Computed values

When tetragonal Mg$_5$Zn$_4$Sn intermetallic [#123] is calculated with r²SCAN, the ε′(633 nm) is -22 and the dielectric loss factor ε″ at 633 nm wavelength is 13.

When rhombohedral Sc$_3$HfNi$_8$ intermetallic [#160] is calculated with r²SCAN, the ε′(633 nm) is -18 and the dielectric loss factor ε″ at 633 nm wavelength is 21.

When tetragonal scandium molybdenum indium carbide Sc$_2$MoInC [#123] is calculated with r²SCAN, the ε′(633 nm) is -1.8 and the dielectric loss factor ε″ at 633 nm wavelength is 19.

When orthorhombic TaFeNiRu intermetallic [#47] is calculated with r²SCAN, the ε′(633 nm) is 12 and the dielectric loss factor ε″ at 633 nm wavelength is 42.

We ran r²SCAN on orthorhombic strontium bismuth oxide Sr$_2$BiO$_4$ [#55] and found that its ε′(633 nm) is 4.8 and its dielectric loss factor ε″ at 633 nm wavelength is 0.04.

We ran r²SCAN on tetragonal LaCuAl$_3$ intermetallic [#107] and found that its ε′(633 nm) is -1.5 and its dielectric loss factor ε″ at 633 nm wavelength is 26.

We ran r²SCAN on hexagonal VMoCo$_6$ intermetallic [#187] and found that its ε′(633 nm) is 1.7 and its dielectric loss factor ε″ at 633 nm wavelength is 64.

We ran r²SCAN on orthorhombic niobium ruthenium silicide NbRuSi [#62] and found that its ε′(633 nm) is 4.9 and its dielectric loss factor ε″ at 633 nm wavelength is 27.